NiSnBr6 (space group P-31c) / r²SCAN+U+rVV10 / Ni-site V_zz 0.22 ×10²¹ V/m² / η_Q(Ni) 0.00 / Ni quadrupolar coupling magnitude 0.853 MHz / max. NQR freq. (Ni) 0.427 MHz / Sn-site V_zz 0.60 ×10²¹ V/m² / η_Q(Sn) 0.00
RhGe2 (space group I4/mcm) / DFT (r2SCAN) / Rh-site V_zz -2.43 ×10²¹ V/m² / η_Q(Rh) 0.00 / Ge-site V_zz 6.64 ×10²¹ V/m² / η_Q(Ge) 0.26 / Ge quadrupolar coupling magnitude 31.4 MHz / max. NQR freq. (Ge) 5.21 MHz